First-principles data

| formula | space group | system | functional | remark | result | experimental value |
|---|---|---|---|---|---|---|
| Y5BSe4 | I4/m, No. 87 | - | r²SCAN | - | field gradient Vzz (B) 0.59 ×10²¹ V/m²; field gradient's asymmetry (B) 0.00; quadrupole coupling size (B) 0.584 MHz; highest NQR line (B) 0.292 MHz; field gradient Vzz (Se) 3.36 ×10²¹ V/m²; field gradient's asymmetry (Se) 0.30 | - |
| Zr4P2Se3S | Pm, No. 6 | -2.25% uniaxial strain along [100], other dimensions held | DFT-LDA | doubtful | density of states within about 0.2 eV of the Fermi level 0.360 states/eV per atom | - |
| Fe11O12 | P-1 | - | r2SCAN+U | - | mean on site force constant (Fe) 163 N/m; mean on site force constant (O) 151 N/m | - |
| SrCaZnSbP | Cmc21, No. 36 | - | r2SCAN+rVV10 | - | mean electron effective mass 0.62 electron masses | - |
| Cmcm Zr3AlN(001) on P4mm PbTiO3(100) | - | - | r2SCAN+rVV10 | this method failed a lab check: work of separation | work of separation 2.80 J/m² | - |
| Ca3GeSe4 | Pmm2, No. 25 | - | r2SCAN+rVV10 | - | mean electron effective mass 0.41 electron masses | - |
| SrFeCoSi2 | I-4m2, No. 119 | - | HISS | - | density of states within about 0.2 eV of the Fermi level 0.254 states/eV per atom; shear modulus (Hill average) 76.53 GPa; Young's modulus (Hill average) 174.4 GPa; elastic constant C11 291.4 GPa; elastic constant C12 20.09 GPa; elastic constant C13 30.60 GPa | - |
| Ta5Mo4Fe | R-3m, No. 166 | - | r²SCAN | - | volume 16.2 Å³ per atom | - |
| As4S3 | R-3m, No. 166 | - | r2SCAN+rVV10 | - | density 4.35 g/cm³; energy above competing phases 90 meV/atom; cohesive energy 3.12 eV/atom | As4S3 (dimorphite, Pnma): density = 3.58 g/cm³ (measured density) |
| NbRuPt2 | P4/mmm, No. 123 | Co(Ru), 1 in 8 | GGA-PBEsol | - | density of states within about 0.4 eV of the Fermi level 0.584 states/eV per atom; spin polarisation near the Fermi level -3.01 %; net spin moment of the cell 0.701 μB; largest spin moment on one atom 0.642 μB | - |
| K2ClF6 | C2/m | - | r²SCAN | - | quadrupole coupling size (Cl) 104 MHz; highest NQR line (Cl) 52.0 MHz | - |
| Cs2NaCaBr5 | Cmc21 | - | r2SCAN+rVV10 | - | electron mass (along a) 0.34 m_e; electron mass (along b) 0.51 m_e; electron mass (along c) 0.53 m_e | - |
| Ti2Ir2BiAs | Pm, No. 6 | O(As), site 1b at 0.12 0.5 0.88 | HSE | - | transition level above valence band (-1/-2) 0.80 eV; transition level below conduction band (-1/-2) 0.44 eV; transition level above valence band (-2/-3) 0.89 eV; transition level below conduction band (-2/-3) 0.35 eV | - |
| Ba7Pd5 | C2/m, No. 12 | - | r²SCAN | - | calculated band gap 0.00 eV | - |
| dolomite-type MgSn(BO3)2(10-14) | - | terminated by 2 O, with MgSnB2O2 beneath, from the bulk band edges | r²SCAN | - | surface ionization energy 8.19 eV | - |
| BaSb2F12 | P-1, No. 2 | V(F), site 2i at 0.46 0.78 0.09, in the growth that favours it most | r2SCAN+rVV10 with HSE06 band edges | further charges may be stable | formation energy with Fermi level at valence band top (charge +1) -2.84 eV; formation energy with Fermi level at valence band top (charge 0) 2.07 eV; formation energy with Fermi level at valence band top (charge -1) 7.57 eV | - |
| tetragonal ZrSiS (001)/fcc Ac (100) | - | - | r2SCAN+rVV10 | - | work of separation 1.49 J/m²; shortest distance across 2.98 Å; contact potential 2.23 eV | - |
| CsScInCl6 | P312, No. 149 | - | HSE | - | sizes of the largest moments within atomic spheres (In) 0.32 μB | - |
| RhAu2Bi4 | C2/m | - | r2SCAN+rVV10 | - | calculated band gap with spin-orbit coupling 0.00 eV | - |
| rocksalt MnN | - | single molybdenum impurity atom | r²SCAN | it replaces Mn | heat of solution at saturation 1.29 eV; change of volume 2.7 Å³ per solute atom; solute moment 0.7 μB | - |
| TiV2O4 | Imma, No. 74 | start: HSE06 | DFT (HSE06) | - | band gap of the HSE06 run from which G0W0 starts 1.99 eV | - |
| La2Ni2In3 | C2/m, No. 12 | - | r²SCAN | - | quadrupole coupling size (Ni) 8.75 MHz; highest NQR line (Ni) 5.04 MHz | - |
| I4/mmm Hf3Te2(001) on I-42d CuGaS2(101) | - | - | r2SCAN+rVV10 | - | shortest distance across 2.72 Å; interface dipole -0.40 eV | - |
| Ni3SiB(20-1) | C2/m, No. 12 | no spin | r²SCAN | - | work function 4.80 eV | - |
| SnZr3SSe7 | P3m1, No. 156 | - | HSE06+D3(BJ) | - | calculated band gap 0.77 eV | - |
| Ca3MgO4 | Pmmm, No. 47 | p-type transport | r2SCAN + SOC | - | Seebeck coefficient at 300 K (doping 1e+18 per cm³) 643 μV/K; Seebeck coefficient at 300 K (doping 1e+19 per cm³) 446 μV/K; Seebeck coefficient at 300 K (doping 1e+20 per cm³) 258 μV/K; Seebeck coefficient at 300 K (doping 1e+21 per cm³) 106 μV/K | - |
| Ti6IrCu | I4/mmm | - | r²SCAN | - | field gradient Vzz (Cu) -3.71 ×10²¹ V/m²; field gradient's asymmetry (Cu) 0.00; quadrupole coupling size (Cu) 19.7 MHz; highest NQR line (Cu) 9.87 MHz | - |
| Mg3Ir2Ag | P4/mmm, No. 123 | - | HSE | - | calculated band gap 0.00 eV | - |
| Cs2KHTe | P4/mmm, No. 123 | - | r2SCAN+rVV10 shifted to the HSE06 gap | - | refractive index at 589 nm (across c) 2.13; refractive index at 589 nm (along c) 2.06 | - |
| TlZnSbBr6 | P312, No. 149 | on the lattice of TlCdSbBr6 | HSE | - | calculated band gap 3.46 eV | - |
| Mn6Rh5Pt | Cmmm | - | r²SCAN | - | sizes of spin moments (with spin-orbit coupling, Mn) 3.91 μB; sizes of spin moments (with spin-orbit coupling, Pt) 0.42 μB | - |
| Sc2CoAlO6 | R3, No. 146 | - | r²SCAN | - | density 4.610 g/cm³; mean distance to the nearest neighbour 1.928 Å; lattice constant a 5.082 Å; lattice constant c 13.13 Å; mean distance from the Co site to its 6 nearest neighbours 1.934 Å | - |